Computed values

1. triclinic Cr$_{8}$O$_{21}$ in P-1: DFT-HSE06 calculated E$_{g}$^dir 2.94 eV, crystallographic density D$_{x}$ 2.89 g cm⁻³, E$_{hull}$ (compound itself excluded from the hull) 134 meV per atom